DFT results

crystal, space group, functional, result
Cs₃Au₃As₂ (cesium gold arsenide), R-3m, r2SCAN+rVV10, distance to the convex hull 0.0 meV/atom; cohesive energy per atom 3.08 eV/atom; calculated density 7.32 g cm⁻³; ΔEf with SOC -0.582 eV/atom
Ti2Br3Cl3, Pm, r2SCAN+U+rVV10, distance to the convex hull 28 meV/atom; calculated density 3.41 g cm⁻³
RbMgInBr4, P21/m, r2SCAN+rVV10, distance to the convex hull 51 meV/atom; cohesive energy per atom 3.08 eV/atom; calculated density 3.79 g cm⁻³
C₁₂H₃₆Cl₃CrO₆S₆, R-3, r2SCAN+rVV10, distance to the convex hull 128 meV/atom; cohesive energy per atom 3.84 eV/atom; calculated density 1.59 g cm⁻³